First-principles data

We ran r2SCAN+U on rhombohedral LaMo3(BO3)4 (R32, No. 155) (remark: without LO-TO splitting) and found that its top zone-centre optical mode is 1323 1/cm.
When triclinic FeMo3S4 (P-1, No. 2) is calculated with r2SCAN (remark: without LO-TO splitting), the top zone-centre optical mode is 406 1/cm.